| Compound | Symmetry | Case | Method | Remark | Result |
|---|---|---|---|---|---|
| CaZr2TeO8 | Cmmm | Zr_Te center | r2SCAN with HSE06 band edges | further charges may be stable | transition level above valence band (-1/-2) 1.12 eV; transition level below conduction band (-1/-2) 2.82 eV |
| Y3Au3Sb4 | I-43d | Zr_Y center | HSE06 | further charges may be stable | transition level above valence band (+1/0) 0.97 eV; transition level below conduction band (+1/0) 0.00 eV |
| Cd4ZnSe5 | R3m | H_i center | HSE06 | further charges may be stable | transition level above valence band (+1/-1) 1.47 eV; transition level below conduction band (+1/-1) 0.10 eV |
| In(NO3)3 | Cc | Sn_In center | r2SCAN with HSE06 band edges | - | transition level above valence band (+1/-1) 2.85 eV; transition level below conduction band (+1/-1) 2.45 eV |
| CuAu-I ordered InGaAs2 | - | nearest-neighbor Zn_Ga–Vac_Ga pair, ordered alloy structure | r²SCAN | Zn_Ga–v_Ga(-2) is lower with its parts further apart; the host may rearrange around Zn_Ga–v_Ga(-2); Zn_Ga–v_Ga can rearrange into a lower defect; at or just beyond a band edge in HSE06 | transition level above valence band (-2/-3) 0.39 eV |
| Mg2GaPN4 | Pmn2_1 | Ga_N center, Wyckoff site 4b, x = 0.22, y = 0.81, z = 0.09 | DD-RSH-CAM | further charges may be stable | transition level above valence band (+4/+3) 1.04 eV; transition level below conduction band (+4/+3) 3.87 eV; transition level above valence band (+3/+2) 1.56 eV; transition level below conduction band (+3/+2) 3.35 eV; transition level above valence band (+2/+1) 2.04 eV; transition level below conduction band (+2/+1) 2.87 eV |
| 4H-SiC | - | nearest-neighbor B_Si–F_C pair | r²SCAN | - | transition level above valence band (+2/0) 1.35 eV |
| cubic ZnIn2S4 | - | Al_Zn center | r2SCAN with HSE06 band edges | - | transition level above valence band (+1/0) 2.35 eV; transition level below conduction band (+1/0) 0.01 eV |
| BaCaTe4 | P4/nbm | I on Te's site | DD-RSH-CAM | - | transition level above valence band (+1/0) 0.10 eV; transition level below conduction band (+1/0) 0.87 eV; transition level above valence band (0/-1) 0.43 eV; transition level below conduction band (0/-1) 0.54 eV |
| Bi2Ti4O11 | C2/c | F on O's site, site 8f at 0.18 0.26 0.72 | r2SCAN with HSE06 band edges | further charges may be stable | transition level above valence band (+1/0) 3.54 eV; transition level below conduction band (+1/0) 0.06 eV |
| orthorhombic BiSbSe3 | Pnma | Se on Bi's site | HSE06 | - | transition level above valence band (+1/-1) 0.64 eV; transition level below conduction band (+1/-1) 0.70 eV |
| Ag2CdSiSe3S | Cm | interstitial H | HSE06 | - | transition level above valence band (+1/-1) 1.19 eV; transition level below conduction band (+1/-1) 0.32 eV |
| Na3AsS3 | P2_13 | Se_As center | HSE06 | - | transition level above valence band (+1/-1) 1.66 eV; transition level below conduction band (+1/-1) 1.78 eV |
| rooseveltite (BiAsO4) | - | vanadium incorporated on the Bi sublattice | HSE06 | - | transition level above valence band (-3/-4) 4.37 eV; transition level below conduction band (-3/-4) 0.45 eV |
| LaV2O6(IO3) | Pbcm | Va_O center, 4d site at (0.48, 1.0, 0.25) | DD-RSH-CAM | further charges may be stable | transition level above valence band (0/-1) 3.24 eV |
| ZrO2 glass | - | Vac_O center, mean across sites | HSE06 | this method failed its lab check; a learned potential made the glass | transition level above valence band (+2/-1) 4.41 eV; transition level below conduction band (+2/-1) 0.80 eV |